DFT results

r2SCAN gives SrLa3Pd8 in R3m, No. 160 a shear elastic modulus of 31.1 GPa, a modulus of elasticity in tension of 85.2 GPa, a lateral contraction ratio ν of 0.37, a density of 9.37 g/cc, a bulk modulus B of 108 GPa and an AU of 0.63.
r2SCAN with HSE06 band edges predicts that Tb on Rb's site in RbNbO3 in P4mm (in the growth that favours it most) (remark: further charges may be stable) has a formation energy at the VBM for charge state +2 of -5.30 eV, a formation energy at the VBM for charge state +1 of -2.29 eV and a formation energy at the VBM for charge state 0 of 0.76 eV.